Computed values

perovskite CaHfO3(010), terminated by O over Hf, from the bulk band edges by DFT-r2SCAN → surface ionization energy 6.4 eV
MnTiSb2O8(100) (Cmmm, no. 65), terminated by 2 O over MnTiSb2O4, from the bulk band edges by r²SCAN+U → surface ionization energy 6.3 eV
ZnTa2O6(100) (Imm2, no. 44), terminated by 2 O over ZnTa2O2, from the bulk band edges by DFT-r2SCAN → surface ionization energy 7.3 eV
PbPo (Fm-3m), (111) surface, ending in half a plane of Pb over Po, from the bulk band edges by DFT-HSE06 → surface ionization energy 4.3 eV
Ag2HgSnTe3S(010) (Cm, no. 8), terminated by Te over Ag, from the bulk band edges by DFT-HSE06 → surface ionization energy 5.8 eV
β-Si3N4(11-20), terminated by a half-occupied layer of N over Si, from the bulk band edges by DFT-HSE06 → surface ionization energy 6.6 eV
LiSnS2(10-10) (R-3m, no. 166), 4.3 Å thick film by DFT-HSE06 (remark: doubtful: a label or description may not fit the structure that was computed) → surface ionization energy 6.1 eV
marcasite-type FeP2(101), terminated by P over Fe, from the bulk band edges by DFT-r2SCAN → surface ionization energy 5.2 eV
BaSrAg2P2 (P-3m1), (0001) surface, ending in half a plane of Ba over AgP, from the bulk band edges by r²SCAN+rVV10 (remark: The ionisation energy lies outside the usual range, so it may be wrong) → surface ionization energy 1.5 eV
Ba3Lu2O6(103) (I4/mmm, no. 139), terminated by Ba over 2 O, from the bulk band edges by DFT-r2SCAN → surface ionization energy 3.3 eV
Ge4SeS3(001) (Pm, no. 6), terminated by S over Ge, Ge, S and Se, from the bulk band edges by r²SCAN+rVV10 → surface ionization energy 5.0 eV
Ba5Ga4Se10 (Fmm2), (110) surface by DFT-r2SCAN → surface ionization energy 5.6 eV
InCdTiCl6(11-20) (P312, no. 149), 6.6 Å thick film by HSEsol → surface ionization energy 6.4 eV
KGeNO (Pca21), (100) surface, 5.7 Å film by HISS+SOC → surface ionization energy 5.3 eV
Bi3ScO6 (R-3), (11-20) surface, ending in Bi over O, from the bulk band edges by DFT-HSE06 → surface ionization energy 5.3 eV
Bi2O3(010) (Pbcn, no. 60), 10.4 Å thick film by DFT-PBEsol → surface ionization energy 4.9 eV